First-principles data

[DFT (r2SCAN)] SrMo2Si2C (space group P4/mmm): unit cell volume = 99.27 Å³, number of formula units Z = 1, volume per atom = 16.54 Å³